Calculated properties

r²SCAN+rVV10 predicts that TaTe5 (space group Cmcm) has an electrons per atom (filled shells, Ta 5d) of 4.1, a band centre from the Fermi level (filled shells, Ta 5d) of -3.30 eV, an electrons per atom (filled shells, Te 5s) of 1.9, a band centre from the Fermi level (filled shells, Te 5s) of -11.85 eV, an electrons per atom (filled shells, Te 5p) of 4.1 and a band centre from the Fermi level (filled shells, Te 5p) of -3.63 eV.

r²SCAN+rVV10 gives triclinic Cs4PdAs2S8 (space group P-1) an electrons per atom (filled shells, Cs 5p) of 6.0, a band centre from the valence band top (filled shells, Cs 5p) of -7.58 eV, an electrons per atom (filled shells, Pd 4d) of 8.9, a band centre from the valence band top (filled shells, Pd 4d) of -2.15 eV, an electrons per atom (filled shells, As 4s) of 1.4 and a band centre from the valence band top (filled shells, As 4s) of -12.80 eV.

r²SCAN gives Hf4Cr4Si7 (space group I4/mmm) an electrons per atom (filled shells, Hf 5d) of 3.2, a band centre from the Fermi level (filled shells, Hf 5d) of -2.85 eV, an electrons per atom (filled shells, Cr 3d) of 5.3, a band centre from the Fermi level (filled shells, Cr 3d) of -2.46 eV, an electrons per atom (filled shells, Si 3p) of 2.9 and a band centre from the Fermi level (filled shells, Si 3p) of -3.80 eV.

r²SCAN gives monoclinic Sr2Rh2Sn3 (space group C2/m) an electrons per atom (filled shells, Rh 4d) of 8.6, a band centre from the Fermi level (filled shells, Rh 4d) of -2.31 eV, an electrons per atom (filled shells, Sn 5s) of 1.5, a band centre from the Fermi level (filled shells, Sn 5s) of -7.68 eV, an electrons per atom (filled shells, Sn 5p) of 3.0 and a band centre from the Fermi level (filled shells, Sn 5p) of -2.97 eV.

r²SCAN gives hexagonal La3PdAl3Ge2 (space group P-62m) an electrons per atom (filled shells, Al 3p) of 2.0, a band centre from the Fermi level (filled shells, Al 3p) of -2.85 eV, an electrons per atom (filled shells, Ge 4s) of 1.3, a band centre from the Fermi level (filled shells, Ge 4s) of -8.41 eV, an electrons per atom (filled shells, Ge 4p) of 2.8 and a band centre from the Fermi level (filled shells, Ge 4p) of -2.31 eV.

r²SCAN+rVV10 predicts that orthorhombic CsAu2AsS4 (space group I222) has an electrons per atom (filled shells, Cs 5p) of 6.0, a band centre from the valence band top (filled shells, Cs 5p) of -7.66 eV, an electrons per atom (filled shells, Au 5d) of 9.6, a band centre from the valence band top (filled shells, Au 5d) of -3.02 eV, an electrons per atom (filled shells, As 4s) of 1.4 and a band centre from the valence band top (filled shells, As 4s) of -13.14 eV.

r²SCAN predicts that cubic Cs9Tl4O3 (space group I23) has an electrons per atom (filled shells, Cs 5p) of 5.9, a band centre from the Fermi level (filled shells, Cs 5p) of -9.79 eV, an electrons per atom (filled shells, Tl 6s) of 1.5, a band centre from the Fermi level (filled shells, Tl 6s) of -5.79 eV, an electrons per atom (filled shells, Tl 6p) of 2.0 and a band centre from the Fermi level (filled shells, Tl 6p) of -1.67 eV.

r²SCAN+rVV10 predicts that monoclinic Cs3TlCe2Se6 (space group C2/m) has an electrons per atom (filled shells, Ce 4f) of 1.0, a band centre from the valence band top (filled shells, Ce 4f) of -0.99 eV, an electrons per atom (filled shells, Se 4p) of 4.7 and a band centre from the valence band top (filled shells, Se 4p) of -1.62 eV.